Task: estimate the WC result for SrLaZn₂Si₂ (space group P3̄m1, No. 164).
Answer: unit-cell volume 135.5 Å³ and number of formula units Z 1

Task: estimate the DFT-r2SCAN result for CsLiWO₄ (space group Cc, No. 9).
Answer: cell volume 575.1 Å³, number of formula units Z 4 and volume per atom 20.54 Å³

Task: estimate the MACE-MPA-0 (machine-learned potential) result for La₄Ge₂SSe (space group Cmmm, No. 65).
Answer: volume of the unit cell 461.5 Å³, number of formula units Z 2 and volume per atom 28.85 Å³

Task: estimate the r2SCAN+rVV10 result for Ni₂CuIn₄ (space group I4/mmm, No. 139).
Answer: unit-cell volume (14 atoms) 240.4 Å³

Task: estimate the SevenNet-0+D3(BJ) (machine-learned potential) result for C6H18N8O6S2 (space group P-1).
Answer: conventional cell volume (Z = 1) 367.0 Å³

Task: estimate the PBE0 result for Ca₃Fe₂Si₃O₁₂ (space group Ia3̄d, No. 230).
Answer: cell volume V 1755 Å³ and number of formula units Z 8

Q: What does DFT-PBEsol give for BaSrInGaAl2 (space group Imm2)?
A: The cell volume (24 atoms) is 656.7 Å³.

Task: estimate the r2SCAN+rVV10 result for MoReS₃Cl (space group P1̄, No. 2).
Answer: unit cell volume (Z = 4) 455.0 Å³ and volume per atom 18.96 Å³

Task: estimate the EAM (force field) result for MoCo₃ (space group R3̄m, No. 166).
Answer: unit cell volume (hexagonal axes) 440.9 Å³, number of atoms in the cell 36 and volume per atom 12.25 Å³

Q: What does DFT-r2SCAN give for CuC₆N₄H₈ (space group Fdd2, No. 43)?
A: The conventional cell volume is 3076 Å³ and the number of formula units Z is 16.

Task: estimate the DFT-r2SCAN result for LiTl₃Zr₂S₆ (space group C2/m, No. 12).
Answer: unit-cell volume (24 atoms) 563.0 Å³

Task: estimate the PET-OMat-S (machine-learned potential) result for TiTaIr2 (space group P4/mmm).
Answer: unit-cell volume (Z = 1) 62.26 Å³

Task: estimate the SevenNet-l3i5 (machine-learned potential) result for ZnAu₂Sn (space group Pm, No. 6) (remark: doubtful: it relaxed to a cell whose proportions differ from the given one's by over 8%).
Answer: unit-cell volume 82.90 Å³, number of atoms in the cell 4 and volume per atom 20.73 Å³

Q: What does HSE06+D3 give for OF₂ (space group Pnma, No. 62)?
A: The unit cell volume (12 atoms) is 206.5 Å³.

Q: What does DFT-r2SCAN give for Mn₆Co₁₃ (space group R3̄, No. 148)?
A: The volume of the unit cell (hexagonal axes) is 1326 Å³ and the number of formula units Z is 6.

Q: What does DFT (LDA) give for CaFeCoC₂ (space group I4̄m2, No. 119)?
A: The unit cell volume (10 atoms) is 109.6 Å³ and the volume per atom is 10.96 Å³.

Task: estimate the B1WC result for SrCdSSe (space group R3m).
Answer: unit cell volume (hexagonal axes) 291.1 Å³, number of atoms in the cell 12 and volume per atom 24.26 Å³

Q: What does r2SCAN+rVV10 give for Zn(OH)₂ (space group P2₁2₁2₁, No. 19)?
A: The unit-cell volume (20 atoms) is 205.6 Å³.

Q: What does DFT-r2SCAN give for Zr₂Ti₂MoC₄ (space group Cm, No. 8)?
A: The cell volume V is 225.9 Å³ and the number of formula units Z is 2.

Task: estimate the DFT-r2SCAN result for Li₂BeSiSe₄ (space group Pc, No. 7).
Answer: unit cell volume 338.7 Å³ and number of atoms in the cell 16

Task: estimate the vdW-DF3-opt2 result for Sr₂SnSiGe (space group Pm, No. 6).
Answer: cell volume 135.4 Å³ and number of atoms in the cell 5

Task: estimate the WC result for InAlP2 (space group P-4m2).
Answer: cell volume V (4 atoms) 92.52 Å³

Task: estimate the DFT-PBEsol result for Ag₂GeS₃ (space group Cm, No. 8).
Answer: volume of the unit cell 527.0 Å³ and number of formula units Z 4

Task: estimate the DFT-PBE result for ordered Fe₃Ge₀.₅Si₀.₅ (space group P4/mmm, No. 123).
Answer: cell volume (8 atoms) 94.48 Å³

Task: estimate the GFN1-xTB (tight binding) result for Ge₃SnC₄ (space group Pm, No. 6).
Answer: unit cell volume 109.1 Å³ and number of formula units Z 1

Q: What does DFT-r2SCAN give for Cu₂CdGeTe₂S₂ (space group C2, No. 5)?
A: The cell volume (16 atoms) is 382.4 Å³.

Q: What does r2SCAN+U give for Ra2TiMoO6 (space group I4/mmm)?
A: The conventional cell volume (Z = 2) is 274.4 Å³.

Task: estimate the MACE-MPA-0+D3(BJ) (machine-learned potential) result for InGa3TeSe3 (space group P3m1).
Answer: cell volume V 215.5 Å³, number of formula units Z 1 and volume per atom 26.94 Å³

Q: What does DFT-r2SCAN give for Sm₂Si₂O₇ (space group Fd3̄m, No. 227)?
A: The unit cell volume (Z = 8) is 934.6 Å³.

Task: estimate the DFT-r2SCAN result for CsRbNa2Ti2O6 (space group Amm2).
Answer: unit cell volume (24 atoms) 368.0 Å³

Q: What does HSEsol give for ZrIBr (space group P2₁/m, No. 11)?
A: The unit cell volume is 182.8 Å³ and the number of atoms in the cell is 6.

Task: estimate the r2SCAN+rVV10 result for CsSc16Te20 (space group C2/m).
Answer: cell volume V 2100 Å³ and number of formula units Z 2